Calculated properties

Sc2PSbO8 (space group Cmmm, #65)
functional: DFT (PBEsol)
heat of formation: -2.50 eV/atom

MgRh4Zn8 (space group I4/mmm)
functional: DFT (r2SCAN)
real part of the dielectric constant at a wavelength of 633 nm: -4.3
Im(ε) at 633 nm: 8.5

Zn3Al12Ge (space group P4/mmm, #123)
functional: DFT (r2SCAN)
real part of the dielectric constant at a wavelength of 633 nm: -51
Im(ε) at 633 nm: 37

CuIn2Se3I (space group Cm, #8)
functional: r²SCAN+rVV10
CBM effective mass: 0.15 mₑ